First-principles data

## In3AlNP3 in P3m1
GGA-PBEsol results
mean atomic volume: 21 Å3/atom

## Ca2ZrSi4O12 in P21/m, (010) surface, ending in half a plane of CaO2 over Si2O, from the bulk band edges
HSE results
conduction band minimum below the vacuum level: 1.8 eV

## Mg-Ag-Ga compound Mg2Ag3Ga in Cmmm
r²SCAN results
dip position in the reflection spectrum: 560 nm
dip reflectivity R_dip: 68 %

## rubidium phosphide RbP5 in Pmc21
r2SCAN+rVV10 results
number of electrons in occupied 4p states per Rb atom: 6.0
occupied Rb 4p band center relative to the valence band maximum: -10.92 eV
number of electrons in occupied 3p states per P atom: 3.5
occupied P 3p band center relative to the valence band maximum: -3.42 eV

## Ta-V-Co compound TaVCo in Imma
r²SCAN results
computed band gap with SOC: 0.00 eV

## BaCdSn2Te4 in P2/m
PET-OMAD-S (machine-learned potential) results
lowest zone-center optical phonon frequency (negative if imaginary): -30.49 1/cm

## tantalum indium tin carbide Ta4InSnC2 in P-6m2
r²SCAN results
real part of the dielectric constant at a wavelength of 633 nm: -0.45
dielectric loss factor ε″ at 633 nm wavelength: 16

## HgZnSeS in R3m, at T = 300 K
r2SCAN+rVV10 results
median MFP of heat-carrying phonons: 11 nm
κ-weighted median phonon speed: 1.7 km/s
κ-weighted median phonon relaxation time: 5.2 ps

## protactinium plutonium chloride PaPuCl5 in P21/m
r2SCAN+rVV10 shifted to the HSE06 gap results
computed optical absorption onset relative to E_g: 0.00 eV
589 nm absorption coefficient due to k-conserving transitions: 7.1 per μm
ideal PCE at 0.5 μm absorber thickness (direct transitions only): 22.7 %

## K2NaVCl6 in Fm-3m
r2SCAN+U+rVV10 results
computed bandgap: 1.6 eV

## PbZn12Si5O24 in P1
r2SCANh results
net magnetization: 0.0 μ_B/atom

## Ca-Zn-In compound Ca4Zn2In in R-3m
r²SCAN results
reflectance at a wavelength of 450 nm: 51 %
reflectance at a wavelength of 550 nm: 59 %
reflectance at a wavelength of 633 nm: 64 %
reflectance at a wavelength of 650 nm: 68 %

## cesium gallium phosphide CsGaP in C2/m
r2SCAN+rVV10 results
mean atomic volume: 35 Å3/atom

## YPt2Zn4 in P42/mnm
r²SCAN results
shear modulus of elasticity: 30.0 GPa
Young's modulus of elasticity: 83.2 GPa
Poisson ratio: 0.39
crystallographic density D_x: 10.5 g cm⁻³
bulk modulus: 121 GPa
Ranganathan–Ostoja-Starzewski anisotropy index: 0.38

## V2Rh3Pt3 in P-6m2
r2SCAN + SOC results
MAE/V: 1.49 MJ/m³
MAE: 1.0 meV per magnetic atom

## Al4GaNP4 in Imm2
GGA-PBEsol results
mean atomic volume: 18 Å3/atom

## Dy-Co-Sn compound DyCoSn in Pnma
r²SCAN results
bulk modulus K: 78 GPa

## indium gallium telluride InGaTe2 in P3m1, under biaxial strain of +2.4% in the (0001) plane
PET-OMat-S+D3(BJ) (machine-learned potential) results
mean atomic volume: 33 Å3/atom

## Zr-Ti-Zn compound Zr2TiZn3 in P4/mmm, (100) facet, terminated by a half layer of Zn, with Zr2Ti beneath
r²SCAN results
E_surf: 2.0 J m-2

## CsAlP2Se7 in C2
r2SCAN+rVV10 results
magnitude of e²qQ/h at the Al site: 2.09 MHz
highest zero-field quadrupole resonance frequency of the Al nuclei: 0.620 MHz
V_zz(P): 2.52 ×10²¹ V/m²
P-site field-gradient asymmetry parameter: 0.13

## Ba3Ca3Bi2SbH3 in R32, at a pressure of 8 GPa
r2SCAN+D3(BJ) results
computed bandgap: 0.7 eV

## thallium mercury tin telluride Tl2HgSnTe4 in I-42m
HSE06 + SOC results
intrinsic σ/τ along the a axis at 300 K: 0.0012 ×10¹⁸ per Ω m s
intrinsic σ/τ along the a axis at 600 K: 0.12 ×10¹⁸ per Ω m s
intrinsic σ/τ along the a axis at 900 K: 0.73 ×10¹⁸ per Ω m s
ratio of c-axis electrical conductivity to relaxation time at 300 K without doping: 0.0012 ×10¹⁸ per Ω m s
ratio of c-axis electrical conductivity to relaxation time at 600 K without doping: 0.12 ×10¹⁸ per Ω m s
ratio of c-axis electrical conductivity to relaxation time at 900 K without doping: 0.76 ×10¹⁸ per Ω m s

## Gd2Si2O7 in P41212, 155Gd Mössbauer spectrum
r²SCAN results
Gd isomer shift relative to the SmPd3 source: 0.52 mm/s
Gd quadrupole coupling constant: -7.84 mm/s
V_zz(Gd): -17.8 ×10²¹ V/m²
Gd-site field-gradient asymmetry parameter: 0.80

## In0.375Al0.375Ga0.25N/In0.25Al0.375Ga0.375N on In0.125Ga0.875N(0001)
HSE06 + SOC results
remark: this method failed a lab check: barrier for holes
VBO (first layer − the second layer): 0.083 eV